DFT results

DFT (r2SCAN) gives MnPtPd2 [P4/mmm] (remark: other calculations of this phase find no net moment) a total magnetic moment of 4.97 μB per formula unit.
r2SCAN+rVV10 predicts that SnGe3Se4 [Pm] has a net moment of 0.00 μB/formula unit.
r2SCAN+rVV10 predicts that WSeBr₄ [I4, #79] has a magnetic moment per formula unit of 0.00 μB.
DFT (r2SCAN) gives YMnC₂ [Cmcm, #63] a magnetic moment of 1.87 μB per formula unit.
r2SCAN+rVV10 predicts that ZnAl₂Se₂S₂ [C2, #5] has a net moment of 0.00 μB/formula unit.
DFT (r2SCAN) gives Ce₃NiSiS₇ [P6₃, #173] a net moment of 2.00 μB/formula unit.
DFT (PBE) predicts that NiO [Fm-3m, #225] (remark: not the ground state; doubtful) has a magnetic moment of 1.78 μB/formula unit.
DFT (r2SCAN) gives In₂Ge₂O₇ [Fd-3m, #227] a total magnetic moment per formula unit of 0.00 μB.